Sn3SiGe4 (R3) by GFN1-xTB (tight binding) => volume of the conventional unit cell (hexagonal axes) 571.0 Å³, number of formula units Z 3, volume per atom 23.79 Å³
yttrium copper antimonide (YCu6Sb) (P4/mmm) by HSE => unit cell volume (Z = 1) 126.2 Å³, volume per atom 15.78 Å³